Task: estimate the r2SCAN result for Sr3Cu4Ga4 [I-43m].
Answer: volume of the conventional unit cell 454.1 Å³ and number of atoms in the cell 22

Task: estimate the SevenNet-0 (machine-learned potential) result for SiO2 [I41/amd].
Answer: volume of the conventional unit cell 105.0 Å³ and number of formula units Z 4

Q: What does r2SCAN+rVV10 give for rhombohedral KNa2ScI6 [R3, #146]?
A: The volume of the conventional unit cell (hexagonal axes, 30 atoms) is 1160 Å³ and the volume per atom is 38.67 Å³.

Q: What does PBEsol give for hexagonal ScTaCO [P-6m2, #187]?
A: The volume of the conventional unit cell is 90.52 Å³ and the number of atoms in the cell is 8.

Q: What does rev-vdW-DF2 give for orthorhombic Be2ThSe4 [C222, #21]?
A: The volume of the conventional unit cell (14 atoms) is 307.3 Å³.

Task: estimate the r2SCAN+rVV10 result for monoclinic C12H4B2Br2Cl4 [C2/c, #15].
Answer: volume of the conventional unit cell (96 atoms) 1397 Å³

Task: estimate the r2SCAN result for Zr10CoSb5 [I422].
Answer: volume of the conventional unit cell 691.2 Å³ and number of atoms in the cell 32

Task: estimate the PBE result for monoclinic GaAl2AsSb2 [Pm, #6].
Answer: volume of the conventional unit cell (Z = 2) 334.5 Å³ and volume per atom 27.88 Å³

Task: estimate the r2SCAN result for trigonal ZnTaAsO6 [P312, #149].
Answer: volume of the conventional unit cell 97.56 Å³ and number of atoms in the cell 9

Q: What does r2SCAN give for hexagonal GaAl3 [P6_3/mmc, #194]?
A: The volume of the conventional unit cell is 129.6 Å³, the number of atoms in the cell is 8 and the volume per atom is 16.20 Å³.

Task: estimate the r2SCAN+D3(BJ) result for monoclinic In2Ga4TeS3Se2 [Cm, #8].
Answer: volume of the conventional unit cell 616.9 Å³, number of formula units Z 2 and volume per atom 25.70 Å³

Task: estimate the Stillinger-Weber (force field) result for Cd2Hg3S2Te3 [R3m].
Answer: volume of the conventional unit cell (hexagonal axes) 898.1 Å³ and number of formula units Z 3

Task: estimate the PBEsol result for Li2MgSi [F-43m].
Answer: volume of the conventional unit cell 254.1 Å³, number of formula units Z 4 and volume per atom 15.88 Å³

Task: estimate the r2SCAN result for orthorhombic Hf6Ag5Au [Cmm2, #35].
Answer: volume of the conventional unit cell (24 atoms) 463.2 Å³

Task: estimate the EAM (force field) result for Fe4Ni [R-3m].
Answer: volume of the conventional unit cell (hexagonal axes) 175.3 Å³ and number of atoms in the cell 15

Q: What does PBE give for GeHfO3 [Pm-3m]?
A: The volume of the conventional unit cell is 68.75 Å³ and the number of atoms in the cell is 5.